1. Mg3Au3Ge [R-3m]: LAK cell volume V (hexagonal axes) 422.4 Å³, number of formula units Z 3
2. LaSb [P6$_3$/mmc]: SCAN+rVV10 conventional cell volume (Z = 2) 170.2 Å³
3. Sr$_2$TlIO$_6$ [R3]: MS-PBEl unit cell volume (hexagonal axes) 535.5 Å³, number of formula units Z 3
4. KAuH$_3$ [Cmmm]: r²SCAN+rVV10 cell volume 282.4 Å³, number of formula units Z 4
5. Al4N3As [P3m1]: LDA cell volume V 103.3 Å³, number of formula units Z 1, volume per atom 12.91 Å³
6. LaNdH$_6$ [R-3m]: PET-OMat-S (machine-learned potential) volume of the conventional unit cell (hexagonal axes) 249.3 Å³, number of atoms in the cell 24
7. CuCo$_2$Ni [I4/mmm]: EAM (force field) volume of the unit cell (Z = 2) 89.82 Å³
8. Cu$_2$ZnIn$_2$Se$_5$ [Cm]: PBEsol unit-cell volume (Z = 2) 474.8 Å³